Computed values

TiNiRuAl (F-43m, #216) | r2SCAN | ΔH<sub>f</sub> -0.73 eV/atom
Ac<sub>2</sub>MnIrO<sub>8</sub> (P-1, #2), 193Ir Mössbauer spectrum | r2SCAN | Ir IS vs. Ir metal 0.56 mm/s
NaSr<sub>3</sub>Cl<sub>7</sub> (Cmcm, #63) | HSE06 | calculated minimum direct band gap 6.03 eV | calculated band gap with SOC 6.03 eV
CoSb<sub>2</sub>O<sub>4</sub> (P4<sub>2</sub>/m, #84), calculated at 600 K | r²SCAN+U | a-axis phonon thermal conductivity κ<sub>ph</sub> 1.3 W/m-K | lattice thermal conductivity κ<sub>l</sub> in the b direction 1.3 W/m-K | phonon thermal conductivity parallel to c 1.6 W/m-K
Zr<sub>2</sub>Fe<sub>3</sub>Co (P6<sub>3</sub>/mmc, #194) | PBEsol | mass density 8.314 g/cm3 | ⟨d<sub>NN</sub>⟩ 2.558 Å | a-axis length 4.837 Å | lattice constant c 8.061 Å | average Zr-site bond length (16 nearest neighbors) 2.887 Å
Mg<sub>3</sub>Pt<sub>2</sub>AuGa<sub>3</sub> (P-62m, #189) | HSE06 (remark: doubtful) | density of states within about 0.2 eV of the Fermi energy 0.299 states/eV per atom
non-crystalline Sn<sub>0.51</sub>Ga<sub>0.39</sub>Zn<sub>0.1</sub>O<sub>1.705</sub> | r²SCAN+rVV10 (remark: a learned potential made the glass) | electronic dielectric constant ε<sub>el</sub> 4.00 | static relative permittivity 13.3
hexagonal tungsten silicide (P6<sub>2</sub>22, #180) | r2SCAN | directionally averaged high-frequency permittivity 26.14